{"compound": "Ni1 Sb4 Sr3 Zn2", "space_group": "P1̄, no. 2", "method": "r2SCAN", "density [g/cc]": 5.51, "decomposition energy (negative if stable) [meV/atom]": 51, "cohesive energy Ec [eV per atom]": 3.09, "electronic DOS g(EF) [per eV per atom]": 0.20}
{"compound": "Nb1 Pd1 S3", "space_group": "Pm, no. 6", "method": "r2SCAN+rVV10", "density [g/cc]": 5.14, "decomposition energy (negative if stable) [meV/atom]": 28, "cohesive energy Ec [eV per atom]": 4.99, "electronic DOS g(EF) [per eV per atom]": 0.12}
{"compound": "CaCu5-type LaCo₅", "method": "r2SCAN", "density [g/cc]": 8.18, "expt.": "density 7.983 g/cm³ (CaCu5 type, X-ray density)"}
{"compound": "a-Al₀.₅₈Mg₀.₂₁Ti₀.₂₁O₁.₅", "method": "r2SCAN+rVV10", "remark": "a learned potential made the glass", "density [g/cc]": 3.26}
{"compound": "Sn3SiO8", "space_group": "Cmmm", "method": "r2SCAN", "density [g/cc]": 6.498, "average nearest-neighbour interatomic distance [angstrom]": 1.904, "length of lattice vector a [angstrom]": 6.515, "lattice constant b [angstrom]": 6.530, "c-axis lattice parameter [angstrom]": 6.154, "average distance from the Si site to its 6 nearest neighbors [angstrom]": 1.824}
{"compound": "Na3 O12 Rb1 Ta2 W2", "space_group": "R3̄m, no. 166", "method": "r2SCAN", "density [g/cc]": 7.35, "decomposition energy (negative if stable) [meV/atom]": 42, "cohesive energy Ec [eV per atom]": 6.05, "electronic DOS g(EF) [per eV per atom]": 0.15}
{"compound": "BaB3C2N", "space_group": "C2/c", "method": "r2SCAN", "density [g/cc]": 3.68, "decomposition energy (negative if stable) [meV/atom]": 7, "cohesive energy Ec [eV per atom]": 6.45, "electronic DOS g(EF) [per eV per atom]": 0.02}
{"compound": "F6 Nb1 Zn1", "space_group": "Pnma, no. 62", "method": "r2SCAN", "density [g/cc]": 4.88, "decomposition energy (negative if stable) [meV/atom]": 34, "cohesive energy Ec [eV per atom]": 4.63}
{"compound": "Ga1 In1 Te5", "space_group": "I4̄, no. 82", "method": "r2SCAN", "density [g/cc]": 5.63, "decomposition energy (negative if stable) [meV/atom]": 5, "cohesive energy Ec [eV per atom]": 2.67}
{"compound": "a-Te₀.₅₂Sb₀.₃₁Ge₀.₁₇", "method": "r2SCAN+rVV10", "remark": "a learned potential made the glass", "density [g/cc]": 5.787, "tensile modulus [GPa]": 24.003, "mean coordination number (MCN)": 2.805, "mean bond length [angstrom]": 2.838, "formation energy relative to the pure elements [eV per atom]": 0.031}
{"compound": "In1 S1", "space_group": "P6₃/mmc, no. 194", "method": "r2SCAN", "density [g/cc]": 4.43, "decomposition energy (negative if stable) [meV/atom]": -41, "cohesive energy Ec [eV per atom]": 3.38, "expt.": "In1 S1 (Pnnm): density 5.18 g/cm³"}
{"compound": "Ba2SO", "space_group": "Cc", "method": "HSE06", "density [g/cc]": 4.635, "average nearest-neighbour interatomic distance [angstrom]": 2.649, "length of lattice vector a [angstrom]": 8.542, "lattice constant b [angstrom]": 14.90, "c-axis lattice parameter [angstrom]": 7.949, "conventional-cell β [degrees]": 113.9}
{"compound": "Ca1 Fe1 Ra1 S6 Sr1", "space_group": "F4̄3m, no. 216", "system": "AFM stacking of FM (001) layers", "method": "PBEsol", "density [g/cc]": 4.399, "average nearest-neighbour interatomic distance [angstrom]": 2.509}
{"compound": "MnSn3O8", "space_group": "R-3m", "method": "rev-vdW-DF2", "density [g/cc]": 6.005, "average nearest-neighbour interatomic distance [angstrom]": 2.010, "length of lattice vector a [angstrom]": 6.325, "c-axis lattice parameter [angstrom]": 12.91, "average distance from the Sn site to its 6 nearest neighbors [angstrom]": 2.105}
{"compound": "Ni0.75Zn0.25TiO3", "space_group": "R-3", "system": "random alloy", "method": "r2SCAN+U", "density [g/cc]": 5.10, "departure of the cell volume from Vegard's law (positive if larger) [%]": 0.0}
{"compound": "O5 Sc3", "space_group": "P1, no. 1", "method": "r2SCAN", "density [g/cc]": 3.70, "decomposition energy (negative if stable) [meV/atom]": 87, "cohesive energy Ec [eV per atom]": 6.82}